{"compound": "B33 ZrAl", "system": "neutral vacant Zr site (VZr), Zr-rich conditions", "method": "r²SCAN", "formation energy before geometry optimization [eV]": 3.79}
{"compound": "pyrite-type MgO₂", "system": "neutral vacant Mg site (VMg), Mg-rich conditions", "method": "r²SCAN", "formation energy before geometry optimization [eV]": 9.20, "change in net magnetisation [Bohr magnetons]": 2}
{"compound": "8H-SiC", "system": "neutral vacant C site (VC), C-rich growth, 2b site at fractional coordinates 1/3, 2/3, 0.22", "method": "r²SCAN", "formation energy before geometry optimization [eV]": 5.18}
{"compound": "HoBe₁₃", "space_group": "Fm-3c", "system": "neutral vacant Ho site (VHo), Ho-rich conditions", "method": "r²SCAN", "formation energy before geometry optimization [eV]": 5.17}
{"compound": "CaMg₂Ni₉", "space_group": "R-3m", "system": "neutral vacant Mg site (VMg), Mg-rich conditions", "method": "r²SCAN", "formation energy before geometry optimization [eV]": 2.72}
{"compound": "Sc₆AsS₅", "space_group": "C2/m", "system": "neutral vacant As site (VAs), As-rich conditions", "method": "r²SCAN", "formation energy before geometry optimization [eV]": 3.48, "change in net magnetisation [Bohr magnetons]": 0.0}
{"compound": "YMg₂Ni₉", "space_group": "R-3m", "system": "neutral vacant Ni site (VNi), 6c site (0, 0, 0.33), under Ni-rich conditions", "method": "r²SCAN", "formation energy before geometry optimization [eV]": 1.11, "change in net magnetisation [Bohr magnetons]": -0.4}
{"compound": "Ba2ZnAs2", "space_group": "Ibam", "system": "neutral Ba vacancy, Ba-rich", "method": "r²SCAN+rVV10", "formation energy before geometry optimization [eV]": 4.89, "change in net magnetisation [Bohr magnetons]": 0.0}
{"compound": "α-NbO₂", "system": "neutral vacant O site (VO), Wyckoff position 16f (0.13, 0.01, 0.26), in the O-rich limit", "method": "r²SCAN", "formation energy before geometry optimization [eV]": 6.44, "change in net magnetisation [Bohr magnetons]": 0.0}
{"compound": "Pm₂Ni₃OsGe₄", "space_group": "P-4m2", "system": "neutral vacant Ni site (VNi), Wyckoff position 2g (0, 0.5, 0.62), Ni-rich limit", "method": "r²SCAN", "formation energy before geometry optimization [eV]": 1.37, "net magnetic moment change without the 4f contribution [Bohr magnetons]": 0.0}
{"compound": "α-Ta", "system": "neutral Ta vacancy (VTa), Ta-rich conditions", "method": "r²SCAN", "formation energy before geometry optimization [eV]": 3.75, "change in net magnetisation [Bohr magnetons]": 0.0}